First-principles data

According to vdW-DF3-opt2, orthorhombic Al2Fe3Si4 in Cmcm, no. 63 has a Fe spin moment of 0.00 μB.